We ran r2SCAN shifted to the HSE06 gap on Cs2NbF6 (C2/m) and found that its theoretical absorption threshold measured from the band-gap energy is 0.06 eV, its absorption threshold for vertical transitions at α = 10 μm⁻¹ is 8.07 eV, its direct absorption coefficient at 589 nm is 0.00 per μm and its ideal solar cell efficiency η (thickness L = 0.5 μm, direct absorption) is 2.2 %. When GaTi2SiN5 (P21/c) is calculated with r2SCAN, the E_form is -1.25 eV/atom. We ran r2SCAN on YRhIn4Ga (P4/mmm) and found that its Rh–In nearest-neighbor distance is 2.73 angstrom, its In–Ga nearest-neighbor distance is 3.17 angstrom and its Y–In nearest-neighbor distance is 3.17 angstrom. When La2Zn7Al (P-4m2) is calculated with r2SCAN, the Al quadrupolar coupling magnitude is 6.41 MHz and the highest Al NQR frequency is 1.92 MHz. We ran r2SCAN+rVV10 on Pm-3n W(111) on P-6m2 InSe(0001) and found that its shortest interatomic distance across the interface is 2.52 angstrom and its dipole-induced potential shift at the interface is -0.69 eV. When Mn4FeIr3 (I4/mmm) is calculated with LDA, the V/N is 12.4 Å^3/atom. We ran r2SCAN with HSE06 band edges on a S_i center in Dy2OS2 (Pnma) (in the growth regime where the defect forms most readily) and found that its defect formation energy at mid-gap is 0.98 eV. We ran r2SCAN+rVV10 on CsSnS3 (P-1) (at 300 K) and found that its phonon frequency below which 50% of the heat is carried is 26 1/cm and its phonon frequency below which 90% of the heat is carried is 144 1/cm. When LiAlP2S6 (C2/c) (T = 600 K) is calculated with r2SCAN+rVV10, the κ_lat is 2.1 W/mK, the isotopically pure κph is 2.1 W/mK, the phonon thermal conductivity κph in grains of size 100 nm is 1.8 W/mK, the lattice component of thermal diffusivity is 1.1 mm²/s, the CV is 1.92 MJ/(m³ K) and the heat-capacity-weighted anharmonic linewidth (% of frequency) is 7.0. We ran r2SCAN on Cs3La3PuO8 (R-3m) and found that its E_form is -2.94 eV/atom. When Cu3POSe3 (Cm) is calculated with r2SCANh, the theoretical bandgap energy is 1.14 eV. We ran PBEsol on K3Tl3H4F2 (C2) and found that its lowest zone-center optical phonon frequency (negative if imaginary) is -252.2 1/cm.